Calculated properties

DFT (r2SCAN) run on ScRuH3 (Cmc21) finished: volume of the unit cell = 173.6 Å³, number of atoms in the cell = 20
BEEF-vdW run on monoclinic B4C (No. 8) finished: unit cell volume (30 atoms) = 218.4 Å³, volume per atom = 7.280 Å³
DFT (PBEsol) run on monoclinic Ru3Si4 (No. 12) finished: unit cell volume (14 atoms) = 200.2 Å³, volume per atom = 14.30 Å³
HSE12 run on rhombohedral V4Ge3Sn (No. 160) finished: cell volume (hexagonal axes) = 426.6 Å³, number of formula units Z = 3
CHGNet 0.3.0+D3(BJ) (machine-learned potential) run on orthorhombic C4H12Si (No. 62) finished: unit-cell volume = 526.9 Å³, number of formula units Z = 4
DFT (PBEsol) run on orthorhombic SnBi2Se4 (No. 66) finished: unit cell volume = 798.0 Å³, number of atoms in the cell = 28, volume per atom = 28.50 Å³
DFT (PBE) run on orthorhombic ordered W0.5Mo0.5Si2 (No. 67) finished: unit-cell volume = 327.9 Å³, number of atoms in the cell = 24
DFT (PBEsol) run on orthorhombic InGaPSb (No. 47) finished: unit-cell volume = 83.78 Å³, number of atoms in the cell = 4
DFT (PBE) run on monoclinic YSc3O6 (No. 15) finished: conventional cell volume = 557.6 Å³, number of formula units Z = 4, volume per atom = 13.94 Å³
PET-OMat-S (machine-learned potential) run on tetragonal Cs2GeBr5I (No. 107) finished: unit-cell volume = 714.6 Å³, number of atoms in the cell = 18
DFT (r2SCAN) run on cubic RbLiSeO4 (No. 216) finished: unit cell volume = 524.6 Å³, number of atoms in the cell = 28
DFT (PBEsol) run on Hf3TaNi2 (Fmm2) finished: unit cell volume = 399.2 Å³, number of atoms in the cell = 24
PET-OMAD-S (machine-learned potential) run on B33 ZrNi (No. 63) finished: unit cell volume = 129.1 Å³, number of formula units Z = 4, volume per atom = 16.14 Å³
DFT (r2SCAN) run on rhombohedral Sc2N (No. 166) finished: volume of the conventional unit cell (hexagonal axes) = 143.5 Å³, number of formula units Z = 3
DFT-LDA run on hexagonal LuCo3B2 (No. 191) finished: unit cell volume = 60.20 Å³, number of formula units Z = 1
MACE-MPA-0+D3(BJ) (machine-learned potential) run on orthorhombic KLaHf2O6 (No. 25) finished: unit cell volume = 138.7 Å³, number of atoms in the cell = 10